Computed values

| Formula | Space group | Theory | Result |
|---|---|---|---|
| tetragonal Rb2CuPdF6 | I4/mmm | r2SCAN shifted to the HSE06 gap | index of refraction at 589 nm for light polarized perpendicular to the c-axis 1.89; index of refraction for c-polarized light (589 nm) 1.79 |
| monoclinic RbBiCrI6 | C2 | r2SCAN+U+rVV10 shifted to the HSE06 gap | refractive index at 589 nm at 16° to the c axis 2.13; real part of the refractive index at 589 nm with the electric field 14° off the b axis 2.22; refractive index at 589 nm in a direction 24° from the a axis 2.23 |
| rhombohedral Nb2Ru3Si2 | R3m | r2SCAN shifted to the HSE06 gap | index of refraction at 589 nm for light polarized perpendicular to the c-axis 6.60; index of refraction for c-polarized light (589 nm) 6.17 |
| orthorhombic Sr2BeUS5 | Cmc2_1 | r2SCAN shifted to the HSE06 gap | n (E ∥ a, λ = 589 nm) 2.96; index of refraction along b at a wavelength of 589 nm 2.40; index of refraction for c-polarized light (589 nm) 2.34 |
| orthorhombic TlZnRuF6 | Imma | r2SCAN shifted to the HSE06 gap | n (E ∥ a, λ = 589 nm) 1.68; index of refraction along b at a wavelength of 589 nm 1.73; index of refraction for c-polarized light (589 nm) 1.67 |
| orthorhombic CsGd2Ag3Te5 | Cmcm | r2SCAN+rVV10 shifted to the HSE06 gap | n (E ∥ a, λ = 589 nm) 3.47; index of refraction along b at a wavelength of 589 nm 3.43; index of refraction for c-polarized light (589 nm) 3.76 |
| rhombohedral AcAlH6 | R-3m | r2SCAN shifted to the HSE06 gap | index of refraction at 589 nm for light polarized perpendicular to the c-axis 2.21; index of refraction for c-polarized light (589 nm) 2.25 |
| monoclinic BiMnO2Cl | P2_1/m | r2SCAN+U+rVV10 shifted to the HSE06 gap | n(589 nm) nearly ⊥ bc 2.10; index of refraction along b at a wavelength of 589 nm 2.16; refractive index at 589 nm at 7° to the c axis 2.19 |
| triclinic C13H18N4S | P-1 | r2SCAN+rVV10 shifted to the HSE06 gap | refractive index at 589 nm in a direction 36° from the a axis 1.68; refractive index at 589 nm at 26° to the c axis 1.76; real part of the refractive index at 589 nm with the electric field 29° off the b axis 1.88 |
| monoclinic CaCl2F2 | C2/m | r2SCAN+rVV10 shifted to the HSE06 gap | index of refraction along b at a wavelength of 589 nm 1.52; refractive index at 589 nm in a direction 27° from the a axis 1.54; refractive index at 589 nm at 35° to the c axis 1.92 |
| monoclinic Cs3CeSc2Te6 | C2/m | r2SCAN+rVV10 shifted to the HSE06 gap | refractive index n for 589 nm light polarised normal to (001) 2.50; real part of the refractive index at 589 nm with the electric field 14° off the b axis 2.70; refractive index at 589 nm in a direction 14° from the a axis 2.70 |
| monoclinic C12H10Br2 | C2/c | r2SCAN+rVV10 shifted to the HSE06 gap | index of refraction along b at a wavelength of 589 nm 1.74; refractive index at 589 nm at 13° to the c axis 2.04; refractive index at 589 nm in a direction 18° from the a axis 2.19 |
| tetragonal NaCa2AsO | P4/mmm | r2SCAN shifted to the HSE06 gap | index of refraction at 589 nm for light polarized perpendicular to the c-axis 2.71; index of refraction for c-polarized light (589 nm) 2.98 |
| triclinic C17H13NO5 | P-1 | r2SCAN+rVV10 shifted to the HSE06 gap | real part of the refractive index at 589 nm with the electric field 24° off the b axis 1.55; refractive index at 589 nm in a direction 8° from the a axis 1.97; refractive index at 589 nm at 32° to the c axis 2.83 |
| Ba4PtO6 | R-3c | r2SCAN shifted to the HSE06 gap | index of refraction at 589 nm for light polarized perpendicular to the c-axis 2.15; index of refraction for c-polarized light (589 nm) 2.18 |
| RbK3Zn2Sn2 | Pm | r2SCAN shifted to the HSE06 gap | refractive index at 589 nm at 36° to the c axis 3.55; index of refraction along b at a wavelength of 589 nm 4.52; refractive index at 589 nm in a direction 53° from the a axis 5.07 |